Calculated properties

Task: estimate the HSE06 + spin-orbit coupling result for negative charge carriers (e⁻) in KSe<sub>3</sub> (#5).
Answer: Seebeck coefficient at 600 K (doping 1e+18 per cm³) -615 μV/K, Seebeck coefficient at 600 K (doping 1e+19 per cm³) -419 μV/K, Seebeck coefficient at 600 K (doping 1e+20 per cm³) -238 μV/K and Seebeck coefficient at 600 K (doping 1e+21 per cm³) -88 μV/K

Task: estimate the r²SCAN + spin-orbit coupling result for holes in Zn7P10 (Fdd2).
Answer: Seebeck coefficient at 600 K (doping 1e+18 per cm³) 683 μV/K, Seebeck coefficient at 600 K (doping 1e+19 per cm³) 485 μV/K, Seebeck coefficient at 600 K (doping 1e+20 per cm³) 292 μV/K and Seebeck coefficient at 600 K (doping 1e+21 per cm³) 124 μV/K

Q: What does HSE06 + spin-orbit coupling give for mobile holes (h⁺) in Ag<sub>2</sub>GeP<sub>2</sub> (#122)?
A: The Seebeck coefficient at 600 K (doping 1e+18 per cm³) is 80 μV/K, the Seebeck coefficient at 600 K (doping 1e+19 per cm³) is 183 μV/K and the Seebeck coefficient at 600 K (doping 1e+20 per cm³) is 70 μV/K.

Q: What does r²SCAN + spin-orbit coupling give for mobile holes (h⁺) in Ba<sub>4</sub>InNbO<sub>8</sub> (#65)?
A: The Seebeck coefficient at 600 K (doping 1e+18 per cm³) is 800 μV/K, the Seebeck coefficient at 600 K (doping 1e+19 per cm³) is 602 μV/K, the Seebeck coefficient at 600 K (doping 1e+20 per cm³) is 406 μV/K and the Seebeck coefficient at 600 K (doping 1e+21 per cm³) is 224 μV/K.

Task: estimate the HSE06 + spin-orbit coupling result for mobile holes (h⁺) in SrZrO<sub>3</sub> (#63).
Answer: Seebeck coefficient at 600 K (doping 1e+18 per cm³) 785 μV/K, Seebeck coefficient at 600 K (doping 1e+19 per cm³) 587 μV/K, Seebeck coefficient at 600 K (doping 1e+20 per cm³) 390 μV/K and Seebeck coefficient at 600 K (doping 1e+21 per cm³) 207 μV/K

Task: estimate the HSE06 + spin-orbit coupling result for electrons in Na2UF8 (I4/mmm) (remark: The electrons are so heavy that they may hop rather than move in bands, which the calculation assumes).
Answer: Seebeck coefficient at 600 K (doping 1e+18 per cm³) -872 μV/K, Seebeck coefficient at 600 K (doping 1e+19 per cm³) -673 μV/K, Seebeck coefficient at 600 K (doping 1e+20 per cm³) -475 μV/K and Seebeck coefficient at 600 K (doping 1e+21 per cm³) -274 μV/K

Task: estimate the r²SCAN + spin-orbit coupling result for mobile holes (h⁺) in BaYAuTeSe<sub>2</sub> (#63) (remark: The undoped crystal's own electrons and holes change the coefficient by 10 μV/K or more up to 10¹⁸ per cm³ at 900 K, and the second set's often at heavier doping and lower temperature too. Those values hang on the gap, and on giving electrons and holes the same relaxation time. r2SCAN usually makes a gap too narrow. HSE06 gives these bands a gap of 1.43 eV).
Answer: Seebeck coefficient at 600 K (doping 1e+18 per cm³) 561 μV/K, Seebeck coefficient at 600 K (doping 1e+19 per cm³) 364 μV/K, Seebeck coefficient at 600 K (doping 1e+20 per cm³) 176 μV/K and Seebeck coefficient at 600 K (doping 1e+21 per cm³) 56 μV/K

Q: What does r²SCAN + spin-orbit coupling give for electrons in SrSe2O5 (P-1)?
A: The Seebeck coefficient at 600 K (doping 1e+18 per cm³) is -723 μV/K, the Seebeck coefficient at 600 K (doping 1e+19 per cm³) is -525 μV/K, the Seebeck coefficient at 600 K (doping 1e+20 per cm³) is -327 μV/K and the Seebeck coefficient at 600 K (doping 1e+21 per cm³) is -132 μV/K.

Task: estimate the r²SCAN + spin-orbit coupling result for negative charge carriers (e⁻) in DyBi<sub>2</sub>O<sub>4</sub>I (#123).
Answer: Seebeck coefficient at 600 K (doping 1e+18 per cm³) -421 μV/K, Seebeck coefficient at 600 K (doping 1e+19 per cm³) -230 μV/K and Seebeck coefficient at 600 K (doping 1e+20 per cm³) -80 μV/K

Q: What does r²SCAN+U + spin-orbit coupling give for holes in Ca4NiO6 (R-3c) (remark: The holes are so heavy that they may hop rather than move in bands, which the calculation assumes)?
A: The Seebeck coefficient at 600 K (doping 1e+18 per cm³) is 853 μV/K, the Seebeck coefficient at 600 K (doping 1e+19 per cm³) is 654 μV/K, the Seebeck coefficient at 600 K (doping 1e+20 per cm³) is 456 μV/K and the Seebeck coefficient at 600 K (doping 1e+21 per cm³) is 259 μV/K.

Q: What does r²SCAN + spin-orbit coupling give for negative charge carriers (e⁻) in BaY<sub>2</sub>ZnO<sub>5</sub> (#62)?
A: The Seebeck coefficient at 600 K (doping 1e+18 per cm³) is -648 μV/K, the Seebeck coefficient at 600 K (doping 1e+19 per cm³) is -450 μV/K, the Seebeck coefficient at 600 K (doping 1e+20 per cm³) is -256 μV/K and the Seebeck coefficient at 600 K (doping 1e+21 per cm³) is -79 μV/K.

Task: estimate the HSE06 + spin-orbit coupling result for negative charge carriers (e⁻) in Ag<sub>2</sub>GaBO<sub>4</sub> (#82).
Answer: Seebeck coefficient at 600 K (doping 1e+18 per cm³) -447 μV/K, Seebeck coefficient at 600 K (doping 1e+19 per cm³) -253 μV/K and Seebeck coefficient at 600 K (doping 1e+20 per cm³) -94 μV/K

Q: What does r²SCAN + spin-orbit coupling give for negative charge carriers (e⁻) in t-Se (remark: The undoped crystal's own electrons and holes change the coefficient by 10 μV/K or more up to 10¹⁸ per cm³ at 900 K, and the second set's often at heavier doping and lower temperature too. Those values hang on the gap, and on giving electrons and holes the same relaxation time. r2SCAN usually makes a gap too narrow. HSE06 gives these bands a gap of 1.54 eV)?
A: The Seebeck coefficient at 600 K (doping 1e+18 per cm³) is -479 μV/K, the Seebeck coefficient at 600 K (doping 1e+19 per cm³) is -287 μV/K, the Seebeck coefficient at 600 K (doping 1e+20 per cm³) is -137 μV/K and the Seebeck coefficient at 600 K (doping 1e+21 per cm³) is -96 μV/K.

Q: What does r²SCAN + spin-orbit coupling give for holes in Ag2GeO3 (Cmc21) (remark: The undoped crystal's own electrons and holes change the coefficient by 10 μV/K or more up to 10¹⁸ per cm³ at 300 K, up to 10²⁰ at 600 K and up to 10²⁰ at 900 K, and the second set's often at heavier doping and lower temperature too. Those values, of which some even have their sign reversed, hang on the gap, and on giving electrons and holes the same relaxation time. r2SCAN usually makes a gap too narrow. HSE06 gives these bands a gap of 1.18 eV)?
A: The Seebeck coefficient at 600 K (doping 1e+18 per cm³) is -182 μV/K, the Seebeck coefficient at 600 K (doping 1e+19 per cm³) is -98 μV/K, the Seebeck coefficient at 600 K (doping 1e+20 per cm³) is 306 μV/K and the Seebeck coefficient at 600 K (doping 1e+21 per cm³) is 182 μV/K.

Q: What does hybrid DFT (HSE06) give for mobile holes (h⁺) in TmBi<sub>2</sub>O<sub>4</sub>Cl (#123)?
A: The Seebeck coefficient at 600 K (doping 1e+18 per cm³) is 663 μV/K, the Seebeck coefficient at 600 K (doping 1e+19 per cm³) is 465 μV/K, the Seebeck coefficient at 600 K (doping 1e+20 per cm³) is 273 μV/K and the Seebeck coefficient at 600 K (doping 1e+21 per cm³) is 123 μV/K.

Q: What does r²SCAN + spin-orbit coupling give for holes in Sn2P2S6 (P21/c)?
A: The Seebeck coefficient at 600 K (doping 1e+18 per cm³) is 681 μV/K, the Seebeck coefficient at 600 K (doping 1e+19 per cm³) is 483 μV/K, the Seebeck coefficient at 600 K (doping 1e+20 per cm³) is 287 μV/K and the Seebeck coefficient at 600 K (doping 1e+21 per cm³) is 110 μV/K.

Task: estimate the HSE06 + spin-orbit coupling result for negative charge carriers (e⁻) in Rb<sub>6</sub>AlSb<sub>3</sub> (#11).
Answer: Seebeck coefficient at 600 K (doping 1e+18 per cm³) -402 μV/K, Seebeck coefficient at 600 K (doping 1e+19 per cm³) -214 μV/K and Seebeck coefficient at 600 K (doping 1e+20 per cm³) -91 μV/K

Task: estimate the r²SCAN + spin-orbit coupling result for negative charge carriers (e⁻) in Sr<sub>3</sub>CaO<sub>4</sub> (#221).
Answer: Seebeck coefficient at 600 K (doping 1e+18 per cm³) -614 μV/K, Seebeck coefficient at 600 K (doping 1e+19 per cm³) -416 μV/K, Seebeck coefficient at 600 K (doping 1e+20 per cm³) -224 μV/K and Seebeck coefficient at 600 K (doping 1e+21 per cm³) -74 μV/K

Q: What does r²SCAN + spin-orbit coupling give for holes in diopside (CaMgSi2O6) (C2/c)?
A: The Seebeck coefficient at 600 K (doping 1e+18 per cm³) is 790 μV/K, the Seebeck coefficient at 600 K (doping 1e+19 per cm³) is 592 μV/K, the Seebeck coefficient at 600 K (doping 1e+20 per cm³) is 394 μV/K and the Seebeck coefficient at 600 K (doping 1e+21 per cm³) is 201 μV/K.

Q: What does HSE06 + spin-orbit coupling give for holes in GaAl2N3 (Cc)?
A: The Seebeck coefficient at 600 K (doping 1e+18 per cm³) is 780 μV/K, the Seebeck coefficient at 600 K (doping 1e+19 per cm³) is 582 μV/K, the Seebeck coefficient at 600 K (doping 1e+20 per cm³) is 384 μV/K and the Seebeck coefficient at 600 K (doping 1e+21 per cm³) is 192 μV/K.

Task: estimate the HSE06 + spin-orbit coupling result for mobile holes (h⁺) in La<sub>2</sub>OSeF<sub>2</sub> (#166).
Answer: Seebeck coefficient at 600 K (doping 1e+18 per cm³) 613 μV/K, Seebeck coefficient at 600 K (doping 1e+19 per cm³) 415 μV/K, Seebeck coefficient at 600 K (doping 1e+20 per cm³) 224 μV/K and Seebeck coefficient at 600 K (doping 1e+21 per cm³) 86 μV/K

Q: What does r²SCAN + spin-orbit coupling give for holes in Zn4Se3S (R3m)?
A: The Seebeck coefficient at 600 K (doping 1e+18 per cm³) is 566 μV/K, the Seebeck coefficient at 600 K (doping 1e+19 per cm³) is 371 μV/K and the Seebeck coefficient at 600 K (doping 1e+20 per cm³) is 194 μV/K.